formula  space group  functional  C_abs/V of a small sphere in water (400–700 nm) [μm²/μm³]  C_abs/V of a small sphere in water (700–1350 nm) [μm²/μm³]
monoclinic Ga2Zn5Au  #8  r2SCAN meta-GGA  9.3  2.8
TaNiIr  P63/mmc  r2SCAN meta-GGA  7.7  4.3
orthorhombic IrRuFeTa  #47  r2SCAN meta-GGA  7.7  4.3
hexagonal Ti3AuN2  #194  r2SCAN meta-GGA  18  4.4
La2Ni3AgAs4  P-4m2  r2SCAN meta-GGA  16  7.4
monoclinic Pd6Mg5Y  #10  r2SCAN meta-GGA  29  4.2
tetragonal Ga4ZrSc2  #139  r2SCAN meta-GGA  13  7.0
CaMgAu4  C2/m  r2SCAN meta-GGA  28  5.4
Sc3Ni2In  P4/mmm  r2SCAN meta-GGA  15  9.9
tetragonal PtCoNb2  #123  r2SCAN meta-GGA  12  3.6
cubic CaLi2  #227  r2SCAN meta-GGA  112  2.1
tetragonal GaPd3Y2Ge4  #115  r2SCAN meta-GGA  14  5.7
orthorhombic In2RuLa  #63  r2SCAN meta-GGA  13  7.4
Sn2Se3  P-3m1  r²SCAN+rVV10  7.4  11
Pd12AgAl3  P4/mmm  r2SCAN meta-GGA  17  4.7
tetragonal BiAg4Sr2Sb3  #115  r²SCAN+rVV10  12  11